Simulation summary

DFT (r2SCAN) predicts that the 99Ru Mössbauer spectrum of YRu2GeSi in I4mm has a Ru Mössbauer isomer shift with respect to ruthenium metal of -0.37 mm/s, a Ru quadrupole coupling constant of 0.43 mm/s, an electric field gradient V_zz at Ru of 5.49 ×10²¹ V/m² and an electric field gradient asymmetry η at the ruthenium nucleus of 0.42.
DFT (r2SCAN) gives 99Ru Mössbauer spectroscopy of Nb2RuGa3 in P63/mmc, #194 a Ru Mössbauer isomer shift with respect to ruthenium metal of -0.28 mm/s, a Ru quadrupole coupling constant of -0.03 mm/s, an electric field gradient V_zz at Ru of -0.42 ×10²¹ V/m² and an electric field gradient asymmetry η at the ruthenium nucleus of 0.00.
r2SCAN+rVV10 gives 99Ru Mössbauer spectroscopy of KCdRuCl6 in P312, #149 a Ru Mössbauer isomer shift with respect to ruthenium metal of -0.64 mm/s, a Ru quadrupole coupling constant of 1.44 mm/s, an electric field gradient V_zz at Ru of 18.6 ×10²¹ V/m² and an electric field gradient asymmetry η at the ruthenium nucleus of 0.05.
DFT (r2SCAN) predicts that 99Ru Mössbauer spectroscopy of TaNb2Ru in F-43m, #216 has a Ru Mössbauer isomer shift with respect to ruthenium metal of 0.06 mm/s and a Ru quadrupole coupling constant of 0.00 mm/s.
DFT (r2SCAN) gives 99Ru Mössbauer spectroscopy of LaRuPdSi2 in I-4m2, #119 a Ru Mössbauer isomer shift with respect to ruthenium metal of -0.37 mm/s, a Ru quadrupole coupling constant of -0.40 mm/s, an electric field gradient V_zz at Ru of -5.22 ×10²¹ V/m² and an electric field gradient asymmetry η at the ruthenium nucleus of 0.00.
DFT (r2SCAN) gives 99Ru Mössbauer spectroscopy of CaY2Ru in P4/mmm, #123 a Ru Mössbauer isomer shift with respect to ruthenium metal of -0.01 mm/s, a Ru quadrupole coupling constant of 0.33 mm/s, an electric field gradient V_zz at Ru of 4.32 ×10²¹ V/m² and an electric field gradient asymmetry η at the ruthenium nucleus of 0.00.
DFT (r2SCAN) predicts that the 99Ru Mössbauer spectrum of YRu2RhC in P4/mmm has a Ru Mössbauer isomer shift with respect to ruthenium metal of -0.36 mm/s, a Ru quadrupole coupling constant of 0.42 mm/s, an electric field gradient V_zz at Ru of 5.48 ×10²¹ V/m² and an electric field gradient asymmetry η at the ruthenium nucleus of 0.25.
DFT (r2SCAN) predicts that the 99Ru Mössbauer spectrum of LaRuF6 in Fm-3m has a Ru Mössbauer isomer shift with respect to ruthenium metal of -0.78 mm/s, a Ru quadrupole coupling constant of -1.91 mm/s, an electric field gradient V_zz at Ru of -24.7 ×10²¹ V/m² and an electric field gradient asymmetry η at the ruthenium nucleus of 0.00.